{"formula": "cubic Ac1 H3 Li1", "sg": "#221", "xc": "r2SCAN", "theoretical density [g/cm3]": 6.50, "E_coh per atom [eV per atom]": 2.88, "electronic DOS g(EF) [per eV per atom]": 0.319}
{"formula": "orthorhombic F2 Pb1", "sg": "#38", "xc": "G₀W₀@r2SCAN (with r2SCAN's spin-orbit coupling added)", "smallest direct bandgap in single-shot GW (G₀W₀) with spin–orbit effects [eV]": 5.74, "computed G₀W₀+SOC gap difference Eg(direct) − Eg(fundamental) [eV]": 0.05}
{"formula": "zinc-blende CdTe", "sg": "#216", "case": "uniaxially strained by +3% along [001]", "xc": "PET-OMat-S (machine-learned potential)", "strain energy [meV/atom]": 2.395, "uniaxial stress (tension positive) [GPa]": 0.727}
{"formula": "Ru3Rh", "sg": "P-6m2", "xc": "PBEsol", "average DOS within approximately ±0.2 eV of the Fermi level [states/eV per atom]": 0.834, "mean magnitude of the group velocity on the Fermi surface [10⁵ m/s]": 5.437}
{"formula": "NiO", "sg": "Fm-3m", "xc": "PBE", "computed electronic band gap [eV]": 0.94, "measured": "band gap = 4.2 eV (probably optical gap)"}
{"formula": "HgCd2S3", "sg": "P3m1", "xc": "WC", "electron band mass [m_e]": 0.04}
{"formula": "monoclinic Mg3 Ni1 Sn3 Zn1", "sg": "#8", "xc": "r2SCAN", "bandwidth of hyperbolic dispersion [eV]": 0.00, "chroma": 14, "lightness index L*": 71, "a* (redness/greenness)": 6, "color coordinate b*": -13, "smallest principal value of ħω_p [eV]": 4.49}
{"formula": "beta-GeS2", "sg": "P21/c", "xc": "r2SCAN+rVV10 with independent particles and HSE06's gap", "linear absorption coefficient at a wavelength of 589 nm [per μm]": 0.00}
{"formula": "orthorhombic Ir3 Mo1", "sg": "#59", "xc": "r2SCAN", "net magnetic moment μ [μB/atom]": 0.00}
{"formula": "YGaGeO5", "sg": "Pbam", "xc": "r2SCAN", "net magnetic moment μ [μB/atom]": 0.00}
{"formula": "monoclinic ZnSiO₃ pyroxene", "xc": "r2SCAN+rVV10", "theoretical density [g/cm3]": 4.32, "energy above the convex hull of competing phases [meV/atom]": 14, "E_coh per atom [eV per atom]": 5.51, "measured": "ZnSiO3 (ilmenite, R-3): density = 5.253 g/cm³ (X-ray density, powder X-ray diffraction)"}
{"formula": "rhombohedral Cu1 Li2 P1 Si1", "sg": "#160", "xc": "PBE", "theoretical density [g/cm3]": 3.03, "energy above the convex hull of competing phases [meV/atom]": 148, "E_coh per atom [eV per atom]": 3.28, "electronic DOS g(EF) [per eV per atom]": 0.26}
{"formula": "tetragonal H4 K4 Pd1 Te1", "sg": "#123", "xc": "r2SCAN with spin-orbit coupling", "r²SCAN spin-splitting energy ΔE at the CBM [meV]": 0.000, "VBM spin splitting (r2SCAN) [meV]": 0.000, "coefficient of the k-linear term in the conduction-band-edge spin splitting calculated with r2SCAN [eV Å]": 0.00, "linear spin-splitting coefficient at the valence band maximum (r2SCAN) [eV Å]": 0.00, "r2SCAN VBM valley splitting [meV]": 0.000}
{"formula": "YCuAs2", "sg": "P4/nmm", "xc": "PET-OMAD-S (machine-learned potential)", "lowest Γ-point phonon frequency excluding acoustic modes (imaginary reported as negative) [1/cm]": 47.86}
{"formula": "monoclinic Al1 Na1 Ni2 O6", "sg": "#8", "case": "non-spin-polarized", "xc": "r2SCAN+rVV10", "theoretical density [g/cm3]": 4.39, "E_coh per atom [eV per atom]": 4.87}
{"formula": "tetragonal Al1 Co2 Nb1", "sg": "#123", "xc": "LDA", "average DOS within approximately ±0.2 eV of the Fermi level [states/eV per atom]": 0.707, "mean magnitude of the group velocity on the Fermi surface [10⁵ m/s]": 3.927}